Q: What does rev-vdW-DF2 give for Cl2FLa in #194 (+1.6% (0001) biaxial strain)?
A: The E(ε) − E(0) is 5.654 meV atom⁻¹ and the mean in-plane stress (negative in compression) is 2.315 GPa.

Q: What does r²SCAN give for CdTe2Zn in #160 (+4.5% shear, axes [1-100] and [0001])?
A: The E(ε) − E(0) is 3.076 meV atom⁻¹ and the shear stress σs is 0.696 GPa.